First-principles data

Task: estimate the PBEsol result for BaLi5 [P6/mmm].
Answer: magnetic moment 0.00 μB per formula unit

Task: estimate the r²SCAN+U result for CaCrO5P [C2/c].
Answer: magnetic moment 0.00 μB/formula unit

Q: What does r²SCAN give for Lu2CeSi2C [P4/mmm]?
A: The total spin moment is 0.00 μB per formula unit.

Task: estimate the r²SCAN+D3 result for Ti2CBr2 [R-3m].
Answer: total magnetic moment per formula unit 0.00 μB

Q: What does rev-vdW-DF2 give for Mn2Mg2SiGe [Imma] (remark: not the ground state)?
A: The total spin moment is 3.54 μB/formula unit.

Q: What does r²SCAN+rVV10 give for Rh4Sb3Te5 [R3]?
A: The M_tot per f.u. is 0.00 μB.

Q: What does PBE give for iron platinum [Imm2] (remark: another spin order may be lower)?
A: The total spin moment is 3.22 μB per formula unit.

Q: What does r²SCAN give for Os4CoWSc2B2 [P4/mmm]?
A: The net magnetic moment is 0.00 μB/formula unit.

Task: estimate the r²SCAN+U result for FeNiAg2O4 [C2/m].
Answer: total spin moment 0.00 μB/formula unit

Q: What does PBEsol give for silver chromite [Cmcm]?
A: The M_tot per f.u. is 0.00 μB.

Q: What does r²SCAN give for NiPrC2 [Amm2] (remark: other calculations of this phase find no net moment)?
A: The magnetic moment per formula unit is 2.53 μB.

Task: estimate the vdW-DF-cx result for RbSnF3 [R-3].
Answer: net moment 0.00 μB/formula unit

Q: What does HSEsol give for TbGeBi [Cmcm] (remark: other calculations of this phase find no net moment)?
A: The total magnetic moment is 6.04 μB/formula unit.

Q: What does r²SCAN give for Ag2CoMg8 [Immm]?
A: The magnetic moment is 0.00 μB/formula unit.

Q: What does optB86b-vdW give for AcInSeS [I-4m2]?
A: The magnetic moment is 0.00 μB per formula unit.

Task: estimate the r²SCAN+U result for U2LaO7 [P21/m].
Answer: net magnetic moment 1.0 μB/formula unit

Task: estimate the LDA result for PtMnH6 [R-3].
Answer: magnetic moment 0.00 μB per formula unit

Task: estimate the LDA result for Mo2CrLi3O6 [C2/m] (remark: not the ground state).
Answer: net magnetic moment 1.81 μB/formula unit

Q: What does r²SCAN give for K3NiO2 [I4/mmm]?
A: The magnetic moment is 0.00 μB per formula unit.

Q: What does HSE06+D3 give for Ag2MnCl4 [Cmmm]?
A: The total magnetic moment per formula unit is 0.00 μB.

Q: What does r²SCAN give for C8H32B6CrO2 [P21/c] (remark: not the ground state; doubtful: the run may have ended in a false, metastable or unconverged electronic or spin state)?
A: The total spin moment per formula unit is 2.00 μB.

Q: What does r²SCANh give for TiZrRa2O6 [P4mm]?
A: The net moment per formula unit is 0.00 μB.

Q: What does r²SCAN give for ZnIr2Ni8 [C2/m]?
A: The total spin moment per formula unit is 6.26 μB.

Q: What does PBE give for Ti2BiScO6 [R3] (remark: another spin order may be lower)?
A: The net magnetic moment is 2.00 μB/formula unit.